{"formula": "MoB2", "sg": "Pmmn", "xc": "LDA", "conventional cell volume (Z = 2) [Å³]": 55.08, "volume per atom [Å³]": 9.180}
{"formula": "Sr3Y2Sb4", "sg": "R3c", "xc": "r2SCAN", "conventional cell volume (hexagonal axes) [Å³]": 5451, "number of atoms in the cell": 162}
{"formula": "GePtO4", "sg": "Cmmm", "xc": "optB88-vdW", "conventional cell volume [Å³]": 127.8, "number of atoms in the cell": 12}
{"formula": "D022 TaNi3", "sg": "I4/mmm", "xc": "N12", "conventional cell volume (8 atoms) [Å³]": 95.22}
{"formula": "Zr6N", "sg": "P-31m", "xc": "r2SCAN", "conventional cell volume [Å³]": 145.0, "number of atoms in the cell": 7}
{"formula": "Sn6Ge8Si3C3", "sg": "Pm", "xc": "LDA", "conventional cell volume [Å³]": 418.0, "number of atoms in the cell": 20}
{"formula": "BiZnFeO5", "sg": "P2_1/c", "xc": "r²SCAN+U", "conventional cell volume (Z = 4) [Å³]": 441.6}
{"formula": "NbMo2RuN4", "sg": "P3m1", "xc": "r2SCAN", "conventional cell volume (8 atoms) [Å³]": 81.87}